[r²SCAN+rVV10] orthorhombic Bi2Se2S (space group Pnma): unit cell volume (Z = 4) = 552.0 Å³, volume per atom = 27.60 Å³
[MACE-MPA-0 (machine-learned potential)] Be2PbS3 (space group P-3m1): unit cell volume (6 atoms) = 98.39 Å³, volume per atom = 16.40 Å³
[optB88-vdW] monoclinic WNbS2Se2 (space group Cm): unit cell volume = 245.4 Å³, number of atoms in the cell = 12
[r²SCAN] TbCoSi (space group P4/nmm): unit cell volume = 105.5 Å³, number of atoms in the cell = 6
[GFN1-xTB (tight binding)] SnGeSiC7 (space group Cm): unit cell volume = 186.9 Å³, number of atoms in the cell = 20
[GGA-PBE] monoclinic Ba2UO10P2 (space group C2/m): unit cell volume = 489.6 Å³, number of formula units Z = 2, volume per atom = 16.32 Å³
[r²SCAN+D3(BJ)] As10Te3 (space group R-3m): unit cell volume (hexagonal axes, 39 atoms) = 926.8 Å³, volume per atom = 23.76 Å³
[r²SCAN] tetragonal La2O (space group P4/mmm): unit cell volume (Z = 1) = 69.24 Å³
[GGA-PBEsol] rhombohedral Nb2Na2KO4 (space group R-3m): unit cell volume (hexagonal axes, Z = 3) = 355.1 Å³, volume per atom = 13.15 Å³
[r²SCAN+rVV10] orthorhombic CdBa2Sb2 (space group Cmc21): unit cell volume (Z = 4) = 754.2 Å³, volume per atom = 37.71 Å³
[r²SCAN+rVV10] monoclinic ZnCu2SiSe3S (space group Cm): unit cell volume (Z = 2) = 320.0 Å³
[PET-OMat-S (machine-learned potential)] orthorhombic In4PAs3 (space group Pmm2): unit cell volume (8 atoms) = 230.6 Å³